MoCrBr2Cl4 (Fdd2) by r2SCAN+U+rVV10 -> volume of the unit cell (Z = 8) 1620 Å³
ZnCN2 (C2/m) by DFT-r2SCAN -> volume of the unit cell 84.74 Å³, number of atoms in the cell 8
CuCdSr4P2As2 (Pm) by MACE-MPA-0 (machine-learned potential) -> volume of the unit cell 291.1 Å³, number of formula units Z 1
K2RhO2F (P-3m1) by optB88-vdW -> volume of the unit cell 85.46 Å³, number of formula units Z 1